GGA-PBEsol predicts that ScTi4Tl5 (P4/mmm) (remark: another spin order may be lower) has a total spin moment per formula unit of 0.53 μB.